Calculated properties

* AgV6O15 (Cm): r2SCAN+U stiffness matrix element C11 96.2 GPa, stiffness matrix element C12 68.2 GPa, stiffness matrix element C13 47.4 GPa, stiffness matrix element C22 291 GPa, stiffness matrix element C23 82.0 GPa, stiffness matrix element C33 140 GPa
* fluorite CaF2 (110) on top of bcc W (110): r2SCAN+rVV10 (remark: an idealized interface; this method failed its lab check) inverse interfacial capacitance density at fixed ionic positions 0.8 m²/F, frozen-ion interfacial contribution to the equivalent oxide thickness 0.3 Å